According to r²SCAN, Cu2ZnGeTe4 [I-4] has a lowest optical phonon at the zone centre (negative if imaginary) of 56.78 cm⁻¹.
According to Stillinger-Weber (force field), ZnHgS2 [Cm] has a lowest optical phonon at the zone centre (negative if imaginary) of 57.71 cm⁻¹.
At the PET-OMat-S (machine-learned potential) level, HfMo2Si2C5 [R3m] shows a lowest optical phonon at the zone centre (negative if imaginary) of 40.71 cm⁻¹.
According to GGA-PBEsol, PbSi3CGe3 [Amm2] (under biaxial strain of +2.25% in the (010) plane) has a lowest optical phonon at the zone centre (negative if imaginary) of 45.06 cm⁻¹.
At the r²SCAN level, Cs6OTe2 [Fm-3m] shows a lowest optical phonon at the zone centre (negative if imaginary) of 22.79 cm⁻¹, a mean lattice thermal conductivity at 300 K of 0.384 W/(m K) and a mean lattice thermal conductivity at 300 K with a single isotope of each element of 0.385 W/(m K).
At the SevenNet-0 (machine-learned potential) level, SnCaSeO6 [P312] shows a lowest optical phonon at the zone centre (negative if imaginary) of 109.4 cm⁻¹.
At the GGA-PBEsol level, ScLi2RbSb2 [P-3m1] shows a lowest optical phonon at the zone centre (negative if imaginary) of 57.02 cm⁻¹, a mean lattice thermal conductivity at 300 K of 0.960 W/(m K), a lattice thermal conductivity across the c axis at 300 K of 1.186 W/(m K), a lattice thermal conductivity along the c axis at 300 K of 0.508 W/(m K) and a mean lattice thermal conductivity at 300 K with a single isotope of each element of 0.969 W/(m K).
According to r²SCAN, MgGeAs2 [Pna2_1] has a lowest optical phonon at the zone centre (negative if imaginary) of 57.75 cm⁻¹.
According to HSE, PbH2CdO2Cl2 [P3m1] has a lowest optical phonon at the zone centre (negative if imaginary) of 31.15 cm⁻¹.
At the GGA-PBEsol level, Ga4PAs3 [P-4m2] shows a lowest optical phonon at the zone centre (negative if imaginary) of 67.33 cm⁻¹, a mean lattice thermal conductivity at 300 K of 31.40 W/(m K), a lattice thermal conductivity across the c axis at 300 K of 33.13 W/(m K), a lattice thermal conductivity along the c axis at 300 K of 27.94 W/(m K) and a mean lattice thermal conductivity at 300 K with a single isotope of each element of 31.95 W/(m K).
At the r²SCAN level, SrAl2O4 [C2] shows a lowest optical phonon at the zone centre (negative if imaginary) of 72.17 cm⁻¹, a mean electronic relative permittivity of 2.752 and a long-wavelength refractive index (mean over directions) of 1.659. In the lab, SrAl2O4 (P21) shows a refractive index of 1.663 (at 589 nm, greatest principal value).
At the rVV10 level, BiSeBr [P6_3mc] (+2.25% equibiaxial strain in (0001), other strain components zero) shows a lowest optical phonon at the zone centre (negative if imaginary) of 18.18 cm⁻¹.
According to GGA-PBEsol, SnPb2SrTe4 [P2/m] (with the lattice vectors of CaPb2SnTe4) has a lowest optical phonon at the zone centre (negative if imaginary) of 26.04 cm⁻¹.
According to GGA-PBEsol, RhAu3 [Pm-3m] has a lowest optical phonon at the zone centre (negative if imaginary) of 100.0 cm⁻¹.
According to GGA-PBEsol, Pt2PdAl [Fmmm] has a lowest optical phonon at the zone centre (negative if imaginary) of 61.96 cm⁻¹.
At the r²SCAN level, ZrBaN2O8 [P-3m1] shows a lowest optical phonon at the zone centre (negative if imaginary) of -152.6 cm⁻¹.
At the SevenNet-0 (machine-learned potential) level, SnSiC [P-3m1] shows a lowest optical phonon at the zone centre (negative if imaginary) of 55.66 cm⁻¹.
According to PET-MAD-S 1.6 (machine-learned potential), Pt4Cu [I4/m] has a lowest optical phonon at the zone centre (negative if imaginary) of 94.67 cm⁻¹.
At the GGA-PBEsol level, CsSbCl6 [R-3] (under biaxial strain of -1.2% in the (0001) plane) shows a lowest optical phonon at the zone centre (negative if imaginary) of 37.84 cm⁻¹, a mean electronic relative permittivity of 3.207, a long-wavelength refractive index (mean over directions) of 1.791 and a birefringence (extraordinary less ordinary index) of 0.031.
According to GGA-PBEsol, ilmenite-type MnGeO3 [R-3] has a lowest optical phonon at the zone centre (negative if imaginary) of 147.5 cm⁻¹.
At the GGA-PBEsol level, WRb3O3F3 [R3] shows a lowest optical phonon at the zone centre (negative if imaginary) of 57.69 cm⁻¹, a mean electronic relative permittivity of 2.538, a long-wavelength refractive index (mean over directions) of 1.593 and a birefringence (extraordinary less ordinary index) of -0.065.
According to r²SCAN, SiO2 [P2_1/c] has a lowest optical phonon at the zone centre (negative if imaginary) of 35.35 cm⁻¹.
According to GGA-PBEsol, TiHf3CN3 [Pm-3m] has a lowest optical phonon at the zone centre (negative if imaginary) of 151.0 cm⁻¹.
At the PET-OMAD-S (machine-learned potential) level, Ge6SiC [P3m1] shows a lowest optical phonon at the zone centre (negative if imaginary) of 48.25 cm⁻¹.
At the HSE03 level, ZnLaScCd [F-43m] shows a lowest optical phonon at the zone centre (negative if imaginary) of 90.56 cm⁻¹.
According to GGA-PBEsol, ZnMg6Si [Pm-3] has a lowest optical phonon at the zone centre (negative if imaginary) of 82.53 cm⁻¹, an electron-phonon coupling constant λ of 0.510 and an electrons' mean free path at 300 K of 7.551 nm.
According to rVV10, Al3InSe4 [P6_3mc] (at 3 GPa) has a lowest optical phonon at the zone centre (negative if imaginary) of 17.81 cm⁻¹.
At the GGA-PBEsol level, MnCoZn4 [P4/mmm] (-1% uniaxial strain along [100]) shows a lowest optical phonon at the zone centre (negative if imaginary) of 87.03 cm⁻¹.
At the HSE03 level, VInO2 [R-3m] shows a lowest optical phonon at the zone centre (negative if imaginary) of 68.43 cm⁻¹.
At the PET-OMat-S (machine-learned potential) level, Al3Ga2Sb3As2 [Imm2] shows a lowest optical phonon at the zone centre (negative if imaginary) of 52.52 cm⁻¹.
At the PET-OMat-S+D3(BJ) (machine-learned potential) level, S [P3_221] (shear strain of +3.6% between the [1-100] and [11-20] directions) shows a lowest optical phonon at the zone centre (negative if imaginary) of 41.59 cm⁻¹.
According to PET-OMat-S (machine-learned potential), AgPtTi4 [P4/mmm] has a lowest optical phonon at the zone centre (negative if imaginary) of 77.18 cm⁻¹.